Simulation summary

r²SCAN+rVV10 run on Pr₃Th₅As₈ in R3̄m, interstitial Si atom (Siᵢ) (remark: 4f moments left out) finished: ΔV on adding one Si atom = 16.8 Å^3, ΔM_tot of the cell on adding one Si atom = 0.00 Bohr magnetons